DFT results

Ca5Pd4Ag (P4/mmm) by DFT (r2SCAN) (remark: metallic, and in good metals electrons carry most of the heat) -> B/G 2.19, longitudinal elastic wave velocity (vl) 4.05 km/s, sound velocity vT (shear mode) 2.16 km/s, Debye velocity 2.41 km/s, Debye temperature TD 255 K, κph,min 0.59 W m-1 K-1
Cu₂GaS₃ (Imm2) by DFT (r2SCAN) (remark: metallic, and in good metals electrons carry most of the heat) -> B/G 2.68, longitudinal elastic wave velocity (vl) 5.37 km/s, sound velocity vT (shear mode) 2.68 km/s, Debye velocity 3.01 km/s, Debye temperature TD 341 K, κph,min 0.86 W m-1 K-1
Sb₄O₇ (P1̄) by DFT (r2SCAN) -> B/G 1.26, longitudinal elastic wave velocity (vl) 4.16 km/s, sound velocity vT (shear mode) 2.58 km/s, Debye velocity 2.85 km/s, Debye temperature TD 345 K, κph,min 0.86 W m-1 K-1
MgPd₈ (I4/mmm) by DFT (r2SCAN) (remark: metallic, and in good metals electrons carry most of the heat) -> B/G 3.19, longitudinal elastic wave velocity (vl) 4.70 km/s, sound velocity vT (shear mode) 2.21 km/s, Debye velocity 2.49 km/s, Debye temperature TD 300 K, κph,min 0.83 W m-1 K-1
MgHgZn2S4 (I-42m) by DFT (r2SCAN) -> B/G 2.74, longitudinal elastic wave velocity (vl) 4.68 km/s, sound velocity vT (shear mode) 2.32 km/s, Debye velocity 2.60 km/s, Debye temperature TD 277 K, κph,min 0.66 W m-1 K-1
LaNb2Ir2 (I4/mmm) by DFT (r2SCAN) (remark: metallic, and in good metals electrons carry most of the heat) -> B/G 2.89, longitudinal elastic wave velocity (vl) 4.51 km/s, sound velocity vT (shear mode) 2.20 km/s, Debye velocity 2.47 km/s, Debye temperature TD 265 K, κph,min 0.65 W m-1 K-1
LaAuSn (P6₃mc) by DFT (r2SCAN) (remark: metallic, and in good metals electrons carry most of the heat) -> B/G 2.02, longitudinal elastic wave velocity (vl) 3.58 km/s, sound velocity vT (shear mode) 1.95 km/s, Debye velocity 2.18 km/s, Debye temperature TD 218 K, κph,min 0.47 W m-1 K-1
SrZrPd₆ (P4/mmm) by DFT (r2SCAN) (remark: metallic, and in good metals electrons carry most of the heat) -> B/G 2.36, longitudinal elastic wave velocity (vl) 4.42 km/s, sound velocity vT (shear mode) 2.30 km/s, Debye velocity 2.57 km/s, Debye temperature TD 296 K, κph,min 0.75 W m-1 K-1
Sr₂GaSbTe₅ (Cmc2₁) by r2SCAN+rVV10 -> B/G 2.01, longitudinal elastic wave velocity (vl) 3.29 km/s, sound velocity vT (shear mode) 1.80 km/s, Debye velocity 2.01 km/s, Debye temperature TD 187 K, κph,min 0.37 W m-1 K-1
Lu₆Mn₂₃ (Fm3̄m) by DFT (r2SCAN) (remark: metallic, and in good metals electrons carry most of the heat) -> B/G 1.08, longitudinal elastic wave velocity (vl) 4.53 km/s, sound velocity vT (shear mode) 2.92 km/s, Debye velocity 3.20 km/s, Debye temperature TD 371 K, κph,min 0.87 W m-1 K-1
ScAg₃In (Cmcm) by DFT (r2SCAN) (remark: metallic, and in good metals electrons carry most of the heat) -> B/G 3.88, longitudinal elastic wave velocity (vl) 3.88 km/s, sound velocity vT (shear mode) 1.70 km/s, Debye velocity 1.92 km/s, Debye temperature TD 215 K, κph,min 0.57 W m-1 K-1
LaAgO3 (Pbcm) by DFT (r2SCAN) -> B/G 2.28, longitudinal elastic wave velocity (vl) 5.24 km/s, sound velocity vT (shear mode) 2.75 km/s, Debye velocity 3.08 km/s, Debye temperature TD 372 K, κph,min 0.98 W m-1 K-1
AgSn₂Sb (R3̄m) by r2SCAN+rVV10 (remark: metallic, and in good metals electrons carry most of the heat) -> B/G 3.13, longitudinal elastic wave velocity (vl) 3.39 km/s, sound velocity vT (shear mode) 1.61 km/s, Debye velocity 1.81 km/s, Debye temperature TD 182 K, κph,min 0.42 W m-1 K-1
V₁₁Ga (Immm) by DFT (r2SCAN) (remark: metallic, and in good metals electrons carry most of the heat) -> B/G 3.30, longitudinal elastic wave velocity (vl) 5.63 km/s, sound velocity vT (shear mode) 2.61 km/s, Debye velocity 2.94 km/s, Debye temperature TD 367 K, κph,min 1.1 W m-1 K-1
LaInSb2 (P4/mmm) by r2SCAN+rVV10 (remark: metallic, and in good metals electrons carry most of the heat) -> B/G 3.27, longitudinal elastic wave velocity (vl) 3.35 km/s, sound velocity vT (shear mode) 1.56 km/s, Debye velocity 1.76 km/s, Debye temperature TD 173 K, κph,min 0.39 W m-1 K-1
Cu4Mo5O17 (P-1) by DFT (r2SCAN) -> B/G 2.58, longitudinal elastic wave velocity (vl) 4.93 km/s, sound velocity vT (shear mode) 2.49 km/s, Debye velocity 2.79 km/s, Debye temperature TD 363 K, κph,min 1.1 W m-1 K-1
ZnVO₃ (Cmcm) by r2SCAN+U -> B/G 4.47, longitudinal elastic wave velocity (vl) 6.65 km/s, sound velocity vT (shear mode) 2.76 km/s, Debye velocity 3.12 km/s, Debye temperature TD 387 K, κph,min 1.2 W m-1 K-1
YTi₂Rh₄Al (R3̄m) by DFT (r2SCAN) (remark: metallic, and in good metals electrons carry most of the heat) -> B/G 5.11, longitudinal elastic wave velocity (vl) 4.55 km/s, sound velocity vT (shear mode) 1.79 km/s, Debye velocity 2.03 km/s, Debye temperature TD 240 K, κph,min 0.71 W m-1 K-1
Cu₂CdIn₂Se₅ (Cm) by r2SCAN+rVV10 -> B/G 3.02, longitudinal elastic wave velocity (vl) 3.94 km/s, sound velocity vT (shear mode) 1.89 km/s, Debye velocity 2.13 km/s, Debye temperature TD 216 K, κph,min 0.50 W m-1 K-1
C₂₂H₄₄N₂O₄ (P1̄) by r2SCAN+rVV10 -> B/G 2.36, longitudinal elastic wave velocity (vl) 4.36 km/s, sound velocity vT (shear mode) 2.27 km/s, Debye velocity 2.54 km/s, Debye temperature TD 385 K, κph,min 1.3 W m-1 K-1
Hf₅In₂Al (I4/mmm) by DFT (r2SCAN) (remark: metallic, and in good metals electrons carry most of the heat) -> B/G 2.10, longitudinal elastic wave velocity (vl) 3.93 km/s, sound velocity vT (shear mode) 2.12 km/s, Debye velocity 2.37 km/s, Debye temperature TD 256 K, κph,min 0.60 W m-1 K-1
ScHfTe4 (P2/m) by r2SCAN+rVV10 (remark: metallic, and in good metals electrons carry most of the heat) -> B/G 1.96, longitudinal elastic wave velocity (vl) 2.75 km/s, sound velocity vT (shear mode) 1.51 km/s, Debye velocity 1.68 km/s, Debye temperature TD 161 K, κph,min 0.33 W m-1 K-1
TiWMn₂ (Fm3̄m) by DFT (r2SCAN) (remark: metallic, and in good metals electrons carry most of the heat) -> B/G 1.93, longitudinal elastic wave velocity (vl) 6.34 km/s, sound velocity vT (shear mode) 3.51 km/s, Debye velocity 3.91 km/s, Debye temperature TD 495 K, κph,min 1.3 W m-1 K-1
TiNiZn (Cmcm) by DFT (r2SCAN) (remark: metallic, and in good metals electrons carry most of the heat) -> B/G 2.83, longitudinal elastic wave velocity (vl) 5.66 km/s, sound velocity vT (shear mode) 2.78 km/s, Debye velocity 3.12 km/s, Debye temperature TD 391 K, κph,min 1.1 W m-1 K-1
Sr₅Ge₂Si (I4/mcm) by DFT (r2SCAN) (remark: metallic, and in good metals electrons carry most of the heat) -> B/G 1.44, longitudinal elastic wave velocity (vl) 4.04 km/s, sound velocity vT (shear mode) 2.43 km/s, Debye velocity 2.69 km/s, Debye temperature TD 250 K, κph,min 0.48 W m-1 K-1
Mn₂HfF₈ (C2/m) by r2SCAN+U -> B/G 2.27, longitudinal elastic wave velocity (vl) 3.84 km/s, sound velocity vT (shear mode) 2.02 km/s, Debye velocity 2.26 km/s, Debye temperature TD 286 K, κph,min 0.79 W m-1 K-1
InAlS3 (Cmc21) by r2SCAN+rVV10 -> B/G 2.09, longitudinal elastic wave velocity (vl) 4.28 km/s, sound velocity vT (shear mode) 2.31 km/s, Debye velocity 2.58 km/s, Debye temperature TD 273 K, κph,min 0.63 W m-1 K-1
CaEu(CN₂)Br₂ (Cm) by DFT (r2SCAN) -> B/G 2.29, longitudinal elastic wave velocity (vl) 3.97 km/s, sound velocity vT (shear mode) 2.09 km/s, Debye velocity 2.33 km/s, Debye temperature TD 251 K, κph,min 0.59 W m-1 K-1
Co(N2H5)2(SO4)2 (P-1) by r2SCAN+U+rVV10 -> B/G 2.19, longitudinal elastic wave velocity (vl) 5.56 km/s, sound velocity vT (shear mode) 2.96 km/s, Debye velocity 3.31 km/s, Debye temperature TD 485 K, κph,min 1.5 W m-1 K-1
Y₃PtAl₅ (P6̄2m) by DFT (r2SCAN) (remark: metallic, and in good metals electrons carry most of the heat) -> B/G 1.36, longitudinal elastic wave velocity (vl) 5.84 km/s, sound velocity vT (shear mode) 3.55 km/s, Debye velocity 3.92 km/s, Debye temperature TD 426 K, κph,min 0.96 W m-1 K-1
Hf₂GaBi₃ (P4̄m2) by DFT (r2SCAN) (remark: metallic, and in good metals electrons carry most of the heat) -> B/G 1.68, longitudinal elastic wave velocity (vl) 3.58 km/s, sound velocity vT (shear mode) 2.06 km/s, Debye velocity 2.29 km/s, Debye temperature TD 236 K, κph,min 0.51 W m-1 K-1
AgCuSe₂ (C2/m) by DFT (r2SCAN) (remark: metallic, and in good metals electrons carry most of the heat) -> B/G 3.59, longitudinal elastic wave velocity (vl) 2.87 km/s, sound velocity vT (shear mode) 1.29 km/s, Debye velocity 1.46 km/s, Debye temperature TD 158 K, κph,min 0.40 W m-1 K-1